DFT results

We ran DFT (r2SCAN) on MgZrPd₆ (space group P4/mmm, no. 123) and found that its unscreened free-electron (Drude) plasma energy is 4.22 eV, its lowest principal unscreened plasma frequency is 4.11 eV, its first (lowest) plasmon energy is 9.10 eV, its opaque-surface solar absorptance α_sol is 43 %, its luminous transmittance of a 10 nm thick film is 12 % and its hyperbolic window width is 0.00 eV. We ran DFT (r2SCAN) on Lu₂Au₂In (space group P4/mbm, no. 127) and found that its unscreened free-electron (Drude) plasma energy is 4.37 eV, its lowest principal unscreened plasma frequency is 3.28 eV, its first (lowest) plasmon energy is 13.92 eV, its −Re(ε)/Im(ε) at a wavelength of 633 nm is 0.60, its opaque-surface solar absorptance α_sol is 35 % and its luminous transmittance of a 10 nm thick film is 35 %.